Ba4B2ON4 (Cmce), F on O's site, in the growth that favours it most by r2SCAN with HSE06 band edges (remark: further charges may be stable) -> formation energy (EF = Eg/2) -0.45 eV
K2NiF4-type Ca2SiO4 (I4/mmm, no. 139), substitutional iron impurity at the calcium site, at the defect's most favorable μ limit by r2SCAN with HSE06 band edges -> formation energy (EF = Eg/2) 1.83 eV
Ag2Al2TeSe3 (C2, no. 5), substitutional silicon impurity at the aluminum site, at the defect's most favorable μ limit by r2SCAN+rVV10 with HSE06 band edges (remark: further charges may be stable) -> formation energy (EF = Eg/2) 0.62 eV
RbBSe3 (P21/c, no. 14), substitutional fluorine impurity at the selenium site, crystallographic site 4e at (0.04, 0.69, 0.86), synthesis conditions most favoring the defect by r2SCAN+rVV10 with HSE06 band edges -> formation energy (EF = Eg/2) 1.23 eV
Ca3SbBO3 (P63/mmc, no. 194), substitutional lithium impurity at the calcium site, Wyckoff position 4f (1/3, 2/3, 0.61), most favorable growth conditions for the defect by r2SCAN with HSE06 band edges (remark: further charges may be stable) -> formation energy (EF = Eg/2) 0.19 eV
Ca3WO6 (R-3), interstitial Ca, in the growth that favours it most by r2SCAN with HSE06 band edges (remark: further charges may be stable) -> formation energy (EF = Eg/2) 0.64 eV
SrLaInO4 (Pca21, no. 29), oxygen monovacancy, 4a position (0.03, 0.46, 0.78), optimal growth conditions for forming this defect by r2SCAN with HSE06 band edges (remark: further charges may be stable) -> formation energy (EF = Eg/2) 0.76 eV
Ba5Si2N6 (P212121, no. 19), substitutional oxygen impurity at the nitrogen site, lattice site 4a (0.14 0.56 0.56), host decomposition products as atomic reservoirs by r2SCAN with HSE06 band edges -> formation energy (EF = Eg/2) 0.31 eV
InGa3O6 (P-1), O vacancy, site 2i at 0.24 0.32 0.4, in the growth that favours it most by r2SCAN with HSE06 band edges (remark: further charges may be stable) -> formation energy (EF = Eg/2) -0.13 eV
CaCN2 (R-3m, no. 166), substitutional silicon impurity at the nitrogen site, at the defect's most favorable μ limit by r2SCAN with HSE06 band edges (remark: further charges may be stable) -> formation energy (EF = Eg/2) 5.40 eV
Cu2CdGeTe4 (I-42m), In on Cd's site, in the growth that favours it most by r2SCAN+rVV10 with HSE06 band edges -> formation energy (EF = Eg/2) 0.29 eV
MgTeO4 (P2/c, no. 13), oxygen self-interstitial, atomic chemical potentials pinned by the products of host decomposition by r2SCAN with HSE06 band edges (remark: further charges may be stable) -> formation energy (EF = Eg/2) 3.57 eV